Calculated properties

- Ba4Bi3SbO12 (space group C2/m), holes: HSE06 + spin-orbit coupling thermoelectric power at 600 K and a carrier density of 1e+18 cm⁻³ 682 μV K⁻¹, thermoelectric power at 600 K and a carrier density of 1e+19 cm⁻³ 483 μV K⁻¹, thermoelectric power at 600 K and a carrier density of 1e+20 cm⁻³ 287 μV K⁻¹, thermoelectric power at 600 K and a carrier density of 1e+21 cm⁻³ 99 μV K⁻¹